1. TiPdSi in P6̄2m: TPSS (remark: doubtful: it includes the strain energy of another functional's geometry) structural energy difference relative to the Pnma form 36.11 meV/atom
2. KH₂PO₄ in P2₁/c: r2SCAN meta-GGA K_0 26 GPa; vs experimental value: KH2PO4 (tetragonal, I-42d): bulk modulus 27 GPa (298 K, Reuss value from single-crystal elastic constants)
3. CrCoIr6 in P-6m2: r2SCAN meta-GGA magnitude of the Cr spin magnetic moment with spin-orbit coupling 2.12 Bohr magnetons, magnitude of the Co spin magnetic moment with spin-orbit coupling 2.14 Bohr magnetons, magnitude of the Ir spin magnetic moment with spin-orbit coupling 0.39 Bohr magnetons, net spin moment with SOC 2.23 μB per formula unit
4. CsCrTe₂ in R3m: AK13 electron effective mass m* 0.55 m_0